DFT results

HSE06 run on Mg₂CdZn₂Se₅ in I4̄m2 finished: cell volume V = 510.8 Å³, number of formula units Z = 2
SG4 run on La3Co2NiSn3 in P-62m finished: unit cell volume (9 atoms) = 188.2 Å³
optB86b-vdW run on Ba₄InO in Cmcm finished: cell volume (24 atoms) = 865.0 Å³
r2SCAN+rVV10 run on Cs3CdH5 in I4/mcm finished: unit cell volume (Z = 4) = 854.6 Å³
PBEsol run on B2 ScAg finished: cell volume V = 38.69 Å³, number of atoms in the cell = 2, volume per atom = 19.34 Å³
vdW-DF-cx run on indium(II) selenide (InSe) in F4̄3m finished: cell volume V = 281.5 Å³, number of atoms in the cell = 8, volume per atom = 35.19 Å³
r2SCAN+D3(BJ) run on niobium(IV) selenide (NbSe₂) in R3̄m finished: unit cell volume (hexagonal axes) = 201.2 Å³, number of formula units Z = 3
MS2 run on wurtzite InP in P63mc finished: volume of the conventional unit cell (4 atoms) = 102.9 Å³, volume per atom = 25.73 Å³
r2SCAN run on Na2ZnTiO4 in C2 finished: volume of the unit cell (Z = 6) = 665.8 Å³
PBE run on FeV₂O₄ in Fd3̄m finished: conventional cell volume (56 atoms) = 594.7 Å³, volume per atom = 10.62 Å³
r2SCAN run on Sc₂Ir₂In in P4/mbm finished: cell volume (Z = 2) = 183.5 Å³
HSE06 run on M-yttrium orthotantalate finished: volume of the conventional unit cell = 293.3 Å³, number of formula units Z = 4
vdW-DF-cx run on KTaS3 in R3c finished: unit cell volume (hexagonal axes, Z = 6) = 674.4 Å³
HSE06 run on Mg2CdS3 in Fdd2 finished: unit-cell volume (Z = 16) = 2260 Å³, volume per atom = 23.54 Å³
r2SCAN run on Co₂BO₃F in R3̄c (remark: not the ground state) finished: unit cell volume (hexagonal axes, Z = 6) = 672.1 Å³, volume per atom = 16.00 Å³
PET-MAD-S 1.6 (machine-learned potential) run on NbTiV₂Si₄ in Pmmm finished: unit cell volume = 110.8 Å³, number of atoms in the cell = 8
r2SCAN run on NiIrGa in Cm finished: volume of the unit cell (12 atoms) = 154.6 Å³, volume per atom = 12.88 Å³
PBE+U run on BiSbV2O8 in P422 finished: conventional cell volume = 152.0 Å³, number of formula units Z = 1
r2SCAN run on MnFe₈Pt₃ in Pmmm (remark: not the ground state; doubtful: it relaxed to a cell whose proportions differ from the given one's by over 8%) finished: cell volume = 159.8 Å³, number of formula units Z = 1
r2SCAN run on ilmenite-type ZnGeO3 in R-3 finished: conventional cell volume (hexagonal axes) = 297.0 Å³, number of atoms in the cell = 30
LDA run on CaHfPb₂O₆ in F4̄3m finished: volume of the unit cell (Z = 4) = 561.0 Å³, volume per atom = 14.03 Å³
r2SCAN+U run on He₂CoFeF₆ in P2/m finished: unit-cell volume = 113.0 Å³, number of atoms in the cell = 10, volume per atom = 11.30 Å³
r2SCAN run on BeSnP₂ in I4̄2d finished: volume of the conventional unit cell = 317.9 Å³, number of formula units Z = 4
r2SCAN+SOC run on W₃S₈O in Cmmm finished: volume of the conventional unit cell = 630.6 Å³, number of atoms in the cell = 24